DFT results

At the OFR2 level, Mg2Rh (I4/mmm) shows a magnetization M of 0.00 μ_B/atom.
At the r2SCAN+rVV10 level, RbCaScCl6 (P-31c) shows a mean atomic volume of 31.0 Å^3/atom.
At the MACE-MPA-0 (machine-learned potential) level, In7P4Sb3 (R3m) shows a K0 of 51 GPa.
According to DFT-HSE06, N at the S position (N_S) in gallium(II) sulfide (GaS) (P-6m2) (site 2i at 2/3 1/3 0.15) has a transition level ε(0/-) measured from the VBM of 0.59 eV and a transition level ε(0/-) measured down from the CBM of 1.81 eV.